DFT (PBEsol) predicts that YLaO2 (space group #62) has a volume of the unit cell (16 atoms) of 340.5 Å³. HSE06 hybrid DFT gives Mo16RuMg7O56 (space group #1) a cell volume of 1310 Å³, a number of formula units Z of 1 and a volume per atom of 16.37 Å³.